DFT results

DFT (r2SCAN) run on Ta-Mn-Pd compound TaMn3Pd12 (space group I4/mmm, No. 139), (103) slab finished: specific surface energy = 1.63 J/m2
DFT (r2SCAN) run on Co4PtNi (space group P6/mmm), (11-20) surface, 4.0 Å film finished: specific surface energy = 2.14 J/m2
r2SCAN+rVV10 run on NaLaCd2Te2S2 (space group R-3m, No. 166), (0001) slab (remark: may be polar) finished: specific surface energy = 0.87 J/m2
DFT (r2SCAN) run on LaOsGe3 (lanthanum osmium germanide) (space group I4mm, No. 107), (100) slab finished: specific surface energy = 1.23 J/m2
DFT (r2SCAN) run on Hf4GaGe (space group I422), (103) surface finished: specific surface energy = 2.26 J/m2
DFT (r2SCAN) run on Pt3Ge (space group C2/m), (110) surface, ending in Pt over Pt2Ge finished: specific surface energy = 1.35 J/m2
r2SCAN+rVV10 run on Cd5Te4Se (space group R3m, No. 160), (11-20) slab finished: specific surface energy = 0.37 J/m2
r2SCAN+rVV10 run on Cs2AsCl5 (space group I4mm, No. 107), (312) slab finished: specific surface energy = 0.21 J/m2
DFT (r2SCAN) run on Cu9Al27As17NSe18 (space group Pmm2, No. 25), (100) slab finished: specific surface energy = 0.75 J/m2
DFT (r2SCAN) run on Hf-Zn compound Hf5Zn4 (space group I4/mmm, No. 139), (107) slab finished: specific surface energy = 2.02 J/m2
DFT (r2SCAN) run on Ga2AlSb3 (gallium aluminum antimonide) (space group P63mc, No. 186), (10-10) slab, thickness t = 7.5 Å finished: specific surface energy = 0.50 J/m2
DFT (LDA) run on Cs2MoOBr5 (space group I4mm, No. 107), (100) slab, thickness t = 15.0 Å (remark: doubtful: it includes the strain energy of another functional's geometry) finished: specific surface energy = 0.13 J/m2